First-principles data

At the r2SCAN+rVV10 with HSE06 band edges level, the v(Ba) defect in BaAgSb in P6_3/mmc (optimal growth conditions for forming the defect) shows an energy of defect formation with the Fermi level at the gap centre of 0.78 eV. At the r2SCAN with HSE06 band edges level, the Mg(Sn) defect in MgSnN2 in Pna2_1 (atomic chemical potentials pinned by the products of host decomposition) shows an energy of defect formation with the Fermi level at the gap centre of 3.14 eV. According to r2SCAN with HSE06 band edges, Te on Bi's site in Mg3BiN in Pm-3m (in the growth that favours it most) has an energy of defect formation with the Fermi level at the gap centre of 0.06 eV. According to r2SCAN+rVV10 with HSE06 band edges, the Li(Mg) defect in MgHgSe2 in P-4m2 (optimal growth conditions for forming the defect) has an energy of defect formation with the Fermi level at the gap centre of 0.40 eV. According to r2SCAN with HSE06 band edges, the Zn(Cu) defect in CuMg2InS4 in I-42m (optimal growth conditions for forming the defect) (remark: further charges may be stable) has an energy of defect formation with the Fermi level at the gap centre of -0.01 eV. At the r2SCAN with HSE06 band edges level, the Y(Ce) defect in CeHf3O8 in P-1 (optimal growth conditions for forming the defect) shows an energy of defect formation with the Fermi level at the gap centre of 0.05 eV. At the r2SCAN with HSE06 band edges level, the N(O) defect in Sr2NdTaO6 in P2_1/c (4e site at (0.37, 0.27, 0.56), most favorable growth conditions for the defect) shows an energy of defect formation with the Fermi level at the gap centre of 1.78 eV. At the r2SCAN with HSE06 band edges level, the Li(Zn) defect in ZnGaAsS in R3m (optimal growth conditions for forming the defect) shows an energy of defect formation with the Fermi level at the gap centre of -0.17 eV. According to r2SCAN with HSE06 band edges, the v(O) defect in delafossite AgRhO2 in R-3m (optimal growth conditions for forming the defect) (remark: further charges may be stable) has an energy of defect formation with the Fermi level at the gap centre of 1.41 eV. According to r2SCAN with HSE06 band edges, the Al(Zr) defect in CaZr2TeO8 in Cmmm (optimal growth conditions for forming the defect) has an energy of defect formation with the Fermi level at the gap centre of 1.92 eV. At the r2SCAN with HSE06 band edges level, N on O's site in Sr2RhSbO6 in P21/c (site 4e at 0.32 0.01 0.26, in the growth that favours it most) (remark: further charges may be stable) shows an energy of defect formation with the Fermi level at the gap centre of 3.36 eV. At the r2SCAN+rVV10 with HSE06 band edges level, the v(O) defect in C10H6N2O4 in P-1 (Wyckoff 2i, x = 0.29, y = 0.43, z = 0.92, at equilibrium with the decomposition phases) (remark: Its formation energy is below zero at every Fermi level, so either the crystal takes up this defect in bulk, or a competing phase that would limit it isn't listed) shows an energy of defect formation with the Fermi level at the gap centre of -0.45 eV.